Computed values

## Fm-3m SrF2 (110)/C2/m Gd3BiO3 (100), lattice match 2
r²SCAN+rVV10 results
work of separation (WoS): 0.794 J m-2
shortest nearest-neighbor distance across the interface: 2.19 Å
interface dipole potential step ΔV: -1.23 eV

## AgLaO2 (space group P63/mmc, hexagonal), n-type carriers
r²SCAN + SOC results
thermoelectric power at 600 K and a carrier density of 1e+18 cm⁻³: -609 μV K⁻¹
thermoelectric power at 600 K and a carrier density of 1e+19 cm⁻³: -413 μV K⁻¹
thermoelectric power at 600 K and a carrier density of 1e+20 cm⁻³: -236 μV K⁻¹
thermoelectric power at 600 K and a carrier density of 1e+21 cm⁻³: -114 μV K⁻¹

## thallium chloride (TlCl) (space group Cmcm, orthorhombic)
optB86b-vdW results
magnetic moment: 0.00 μB/atom

## PdGeSeS2 (space group C2/m, monoclinic), Ni replacing Pd (Ni_Pd), growth conditions most conducive to defect formation
r²SCAN+rVV10 with HSE06 band edges results
formation energy (EF = Eg/2): 0.34 eV

## amorphous Si2N2O, In replacing Si (In_Si), site-averaged, EF at the VBM, chemical potentials from tetragonal In and elemental Si
r²SCAN results
remark: the same calculation in HSE06 failed its lab check in oxides; a learned potential made the glass
formation energy of the 0 charge state: 5.23 eV
formation energy of the -1 charge state: 5.54 eV
formation energy of the -2 charge state: 9.15 eV

## MgCa3 (space group P4/mmm, tetragonal)
r²SCAN results
modulus of elasticity in shear: 11.2 GPa
Young's modulus of elasticity: 28.6 GPa
Poisson's ratio σ: 0.28
density ρ: 1.61 g/cc
bulk modulus (K): 21.2 GPa
elastic anisotropy (universal index): 4.2

## Fm-3m ErAs(100) on P42/mnm TiO2(100)
r²SCAN+rVV10 results
shortest nearest-neighbor distance across the interface: 2.26 Å
interface dipole potential step ΔV: -1.38 eV

## β-gallium oxide, Fe–C complex (Fe_Ga–C_O)
HSE06 results
ε(+3/+1) − Ev: 2.42 eV
Ec − ε(+3/+1): 1.76 eV
ε(+1/0) − Ev: 2.69 eV
Ec − ε(+1/0): 1.50 eV
ε(0/-1) − Ev: 3.42 eV
Ec − ε(0/-1): 0.77 eV

## CoFe5(PO4)6 (space group R3)
r²SCAN+U results
effective density of states in the valence band at 300 K: 2.7e+20 cm^-3
separation of the two highest valence bands in the VBM spin channel: 0.01 eV
depth of the opposite-spin valence-band top below the VBM: 0.01 eV

## Rh4Mg3Th (space group R-3m, rhombohedral)
r²SCAN results
closest Mg–Rh contact distance: 2.63 Å
closest Th–Rh contact distance: 2.75 Å

## ordered AgGa0.5Al0.5Se2 (space group I-42m, tetragonal)
PBE0+SOC results
calculated smallest valence-to-conduction band gap at the same k-point: 1.874 eV

## Zn4RhMn (space group Immm, orthorhombic)
r²SCAN results
electronic DOS at the Fermi energy: 0.22 per eV per atom

## barium lutetium tantalate (Ba2LuTaO6) (space group Fm-3m, cubic)
LDA results
mean atomic volume: 14.2 Å³ per atom

## AlMnTh (space group Imma, orthorhombic)
r²SCAN results
modulus of elasticity in shear: 51 GPa
Young's modulus of elasticity: 123 GPa

## In4N2PAs (space group R3m, rhombohedral)
PBEsol results
lowest zone-centre optic mode frequency (negative when imaginary): 31.66 cm^-1

## Sc2GeO5 (space group C2/c, monoclinic)
r²SCAN results
modulus of elasticity in shear: 58 GPa
Young's modulus of elasticity: 151 GPa